Calculated properties

Crystal & Symmetry & Method & Remark & Result \\
\hline
half-Heusler IrSnTa & - & r2SCAN+rVV10 & - & volume of the conventional unit cell (Z = 4) 235.9 Å³; volume per atom 19.66 Å³ \\
fluorite-type PtSn$_{2}$ & - & DFT-r2SCAN & - & unit-cell volume (12 atoms) 272.2 Å³; volume per atom 22.68 Å³ \\
Hf$_{2}$O$_{8}$SnTi & Cmm2, #35 & r2SCAN+D3(BJ)-ATM & - & conventional cell volume 284.4 Å³; number of formula units Z 2 \\
Co$_{2}$Mo$_{3}$Rh$_{2}$Ta & Fmm2, #42 & PET-OMat-S (machine-learned potential) & - & unit-cell volume 453.3 Å³; number of atoms in the cell 32; volume per atom 14.17 Å³ \\
CuN$_{2}$Ti & Pnma, #62 & PET-OMat-S (machine-learned potential) & - & conventional cell volume (16 atoms) 176.9 Å³ \\
ClCs$_{2}$F$_{3}$Pd & Amm2, #38 & WC & - & unit cell volume 360.3 Å³; number of atoms in the cell 14 \\
BaCu$_{2}$Ge & Pmmn, #59 & DFT-r2SCAN & - & unit-cell volume 174.2 Å³; number of atoms in the cell 8 \\
BrSbSr$_{2}$ & R$\bar{3}$m, #166 & DFT-PBEsol & - & unit cell volume (hexagonal axes) 425.3 Å³; number of atoms in the cell 12 \\
CuFe$_{3}$Sb$_{4}$Te$_{4}$ & Pm, #6 & SevenNet-0 (machine-learned potential) & not the ground state; doubtful: it relaxed to a cell whose proportions differ from the given one's by over 8% & unit cell volume (12 atoms) 368.0 Å³; volume per atom 30.66 Å³ \\
O$_{12}$OsY$_{6}$ & R$\bar{3}$, #148 & DFT-r2SCAN & - & cell volume (hexagonal axes, 57 atoms) 769.5 Å³ \\
high quartz (O$_{2}$Si) & - & Vashishta (force field) & - & cell volume 120.0 Å³; number of atoms in the cell 9 \\
B2 TiOs & Pm-3m & DFT-PBEsol & - & cell volume V 28.69 Å³; number of atoms in the cell 2; volume per atom 14.34 Å³ \\